Computed values

| formula | space group | method | formation energy [eV per atom] |
|---|---|---|---|
| monoclinic intermetallic Sc$_4$RhBi | P2$_1$/m | DFT (r2SCAN) | -0.6 |